Simulation summary

With r2SCAN, we obtain for rhombohedral CaHg(CO3)2 (R-3) a volume of the unit cell (hexagonal axes) of 367.8 Å³, a number of atoms in the cell of 30 and a volume per atom of 12.26 Å³.
Calculations on Ag2Pd2Al3 (Imm2) with HSE06 (remark: doubtful: it relaxed to a cell whose proportions differ from the given one's by over 8%) yield a volume of the unit cell (Z = 2) of 218.6 Å³.
Calculations on tetragonal NaAuC2 (P4/mmm) with LDA yield a volume of the unit cell (Z = 1) of 67.36 Å³.
With r2SCAN+SOC, we obtain for hexagonal WMo2Ru3 (P-6m2) a volume of the unit cell of 87.59 Å³, a number of formula units Z of 1 and a volume per atom of 14.60 Å³.
Calculations on Si4CSn3 (Pmm2) with PBEsol yield a volume of the unit cell of 172.4 Å³ and a number of formula units Z of 1.
Calculations on Ti7V (P-6m2) with MEAM (force field) yield a volume of the unit cell (Z = 1) of 136.6 Å³ and a volume per atom of 17.08 Å³.
Calculations on rhombohedral Co2Ni3Si10 (R-3m) with PBEsol yield a volume of the unit cell (hexagonal axes, Z = 3) of 571.2 Å³ and a volume per atom of 12.69 Å³.
Calculations on YPd (Cmcm) with HSE06 yield a volume of the unit cell (Z = 4) of 179.7 Å³ and a volume per atom of 22.46 Å³.
Calculations on hexagonal TiPdGe (P-62m) with PBEsol yield a volume of the unit cell (Z = 3) of 137.2 Å³.
Calculations on monoclinic LiRhSi2 (P21/m) with PET-OMat-S (machine-learned potential) (remark: doubtful) yield a volume of the unit cell of 114.6 Å³ and a number of atoms in the cell of 8.
With SevenNet-0 (machine-learned potential), we obtain for orthorhombic HfGeO4 (Cmmm) a volume of the unit cell of 134.4 Å³ and a number of atoms in the cell of 12.
Calculations on orthorhombic Zn3PAs (Cmme) with PET-OMAD-S (machine-learned potential) yield a volume of the unit cell (Z = 4) of 376.3 Å³.
Calculations on tetragonal La4AgZn3 (P4/mmm) with r2SCAN yield a volume of the unit cell of 214.0 Å³ and a number of atoms in the cell of 8.
With r2SCAN, we obtain for orthorhombic Mg4PdRh (Cmmm) a volume of the unit cell (Z = 2) of 208.3 Å³ and a volume per atom of 17.36 Å³.
With r2SCAN, we obtain for orthorhombic BeB2C2 (Pnnm) a volume of the unit cell (Z = 2) of 75.73 Å³.
With rev-vdW-DF2, we obtain for rhombohedral PbSiP2 (R3m) a volume of the unit cell (hexagonal axes) of 315.2 Å³ and a number of atoms in the cell of 12.
With r2SCAN, we obtain for tetragonal W5RuPt4 (P4/mmm) a volume of the unit cell (Z = 1) of 151.7 Å³.
Calculations on tetragonal Mn3Co2Ni (P4/mmm) with PBE yield a volume of the unit cell of 71.65 Å³ and a number of formula units Z of 1.
Calculations on AuInTe2 (I-42m) with PBEsol yield a volume of the unit cell of 527.7 Å³ and a number of atoms in the cell of 16.
Calculations on monoclinic HfSe3 (P21/m) with r2SCAN+D3(BJ) yield a volume of the unit cell of 187.5 Å³, a number of atoms in the cell of 8 and a volume per atom of 23.44 Å³.
With r2SCAN, we obtain for trigonal B2NSb (P3m1) a volume of the unit cell (Z = 1) of 48.53 Å³.
With r2SCAN+rVV10, we obtain for trigonal Cs3Rb4Na2As3 (P-3m1) a volume of the unit cell of 416.5 Å³, a number of atoms in the cell of 12 and a volume per atom of 34.71 Å³.
Calculations on cubic RuNiZnGa (F-43m) with PET-OMat-S (machine-learned potential) yield a volume of the unit cell (Z = 4) of 208.9 Å³.
Calculations on Hf3SiO (Cmcm) with SevenNet-0 (machine-learned potential) yield a volume of the unit cell of 320.5 Å³ and a number of formula units Z of 4.
Calculations on VWO5 (I4mm) with PET-MAD-S 1.6 (machine-learned potential) yield a volume of the unit cell of 230.6 Å³ and a number of atoms in the cell of 14.
Calculations on HfSiGe2 (P-4m2) with PET-OMAD-S (machine-learned potential) yield a volume of the unit cell (Z = 1) of 95.94 Å³.
Calculations on Na5Ru3O10 (C2/m) with r2SCAN yield a volume of the unit cell of 457.6 Å³ and a number of formula units Z of 2.
Calculations on BeAl2O4 (Pnma) with PBEsol, at 300 K with vibrations, on the crystal relaxed again in that yield a volume of the unit cell of 232.1 Å³ and a number of formula units Z of 4.
With r2SCAN+rVV10, we obtain for tetragonal LuO(SH) (P4/nmm) a volume of the unit cell (8 atoms) of 117.5 Å³.
Calculations on tetragonal Na6Mg2Bi3Sb4 (P4/nmm) with r2SCAN yield a volume of the unit cell (Z = 2) of 837.3 Å³.
With TM, we obtain for tetragonal Zn2SiO4 (I-42m) a volume of the unit cell (14 atoms) of 172.8 Å³ and a volume per atom of 12.35 Å³.
With PET-OMat-S (machine-learned potential), we obtain for tetragonal TaSiAs (P4/nmm) a volume of the unit cell (Z = 2) of 97.96 Å³ and a volume per atom of 16.33 Å³.